DFT-PBEsol gives Ir4GeSi in P4/mmm (in the Ni4GeSi lattice) (remark: without LO-TO splitting) a highest Γ-point phonon frequency of 558 cm⁻¹.